Simulation summary

compound, space group, method, remark, result
amorphous Fe59B25Co16, -, r2SCAN, a learned potential made the glass, mass density (ρ) 7.433 g/cm^3; mean coordination number (MCN) 12.135; avg. bond length 2.430 angstrom; energy of formation -0.002 eV per atom
ScUF6, Fm-3m, r2SCAN+U, -, calculated bandgap 1.84 eV
MoCr4Pt, F-43m, r2SCAN, -, fractional change in magnetic moment per fractional change in volume 17.2; bulk modulus 182 GPa
Ba5In5Sn, P-6m2, r2SCAN, -, enthalpy of formation -0.64 eV per atom